HSE06 predicts that InGaAl2N3P [Pm, no. 6] has a unit cell volume of 110.7 Å³, a number of atoms in the cell of 8 and a volume per atom of 13.83 Å³.
LDA predicts that HfTi2Te6 [P-31m, no. 162] has a unit cell volume (Z = 1) of 231.3 Å³.
vdW-DF-cx gives diyttrium carbide electride a unit-cell volume (hexagonal axes, Z = 3) of 202.8 Å³ and a volume per atom of 22.53 Å³.
r2SCAN gives CsCdAsS3 [Ama2, no. 40] a unit cell volume of 698.9 Å³ and a number of formula units Z of 4.
LDA gives Pb4Hg4S7Se [Cm, no. 8] a conventional cell volume of 882.3 Å³ and a number of formula units Z of 2.
PET-OMat-S (machine-learned potential) predicts that Sc3GaN4 [P4/mmm, no. 123] has a unit cell volume of 89.53 Å³ and a number of atoms in the cell of 8.
r2SCAN gives Ti2NbSb [P4/mmm, no. 123] a volume of the unit cell (4 atoms) of 72.48 Å³.
EAM (force field) predicts that Pd4AuCu [P4/mmm, no. 123] has a cell volume V of 88.22 Å³ and a number of atoms in the cell of 6.
r2SCAN predicts that Ca3AgIn3Si2 [P-62m, no. 189] has a unit-cell volume (9 atoms) of 209.4 Å³.
r2SCAN gives Y3Pt2NiGa3 [P-62m, no. 189] a cell volume V of 170.7 Å³ and a number of formula units Z of 1.
PET-OMAD-S (machine-learned potential) gives Nb2Cd3Sb4 [P-43m, no. 215] a unit cell volume (9 atoms) of 254.6 Å³ and a volume per atom of 28.28 Å³.
r2SCAN+rVV10 gives BaLaSbO [P4/nmm] a cell volume (Z = 2) of 229.4 Å³.
r2SCAN+rVV10 gives MoAlB MAB phase a unit cell volume of 138.0 Å³, a number of atoms in the cell of 12 and a volume per atom of 11.50 Å³.
r2SCAN+U predicts that BaMo2O4 [P2_12_12, no. 18] has a unit cell volume of 436.0 Å³, a number of formula units Z of 4 and a volume per atom of 15.57 Å³.
LDA predicts that CdHg3Te2Se2 [C2] has a unit cell volume (16 atoms) of 492.5 Å³ and a volume per atom of 30.78 Å³.
PBEsol, at 300 K with vibrations, on the crystal relaxed again in that gives W5B21 [P6_3/m, no. 176] a volume of the conventional unit cell (Z = 2) of 443.6 Å³.
rev-vdW-DF2 gives Nb2WMoSe8 [Pmm2, no. 25] a unit cell volume of 254.0 Å³ and a number of formula units Z of 1.
r2SCAN predicts that Ag7P [Fm-3m, no. 225] has a unit cell volume (Z = 4) of 548.2 Å³ and a volume per atom of 17.13 Å³.
r2SCAN+D4 gives Hg3F2 [I4/mmm, no. 139] a cell volume of 215.0 Å³, a number of atoms in the cell of 10 and a volume per atom of 21.50 Å³.
r2SCAN predicts that MnFeHfN3 [Pc, no. 7] has a unit-cell volume (12 atoms) of 141.6 Å³.
HSE06 predicts that TiWInC [P-6m2, no. 187] has a unit-cell volume of 115.7 Å³, a number of atoms in the cell of 8 and a volume per atom of 14.46 Å³.
r2SCAN gives YFe3CoB [P6/mmm] a cell volume V (12 atoms) of 157.8 Å³.
r2SCAN gives Li4SrAs2 [R-3m, no. 166] a unit cell volume (hexagonal axes) of 403.3 Å³, a number of formula units Z of 3 and a volume per atom of 19.21 Å³.
HISS predicts that Cd2SeTe [P3m1, no. 156] has a unit cell volume of 126.3 Å³, a number of formula units Z of 1 and a volume per atom of 31.57 Å³.